Simulation summary

BaMo4O8(PO4)2 (I-42m), interstitial Mo, in the growth that favours it most | r²SCAN with HSE06 band edges (remark: further charges may be stable) | formation energy for E_F in the middle of the band gap 5.15 eV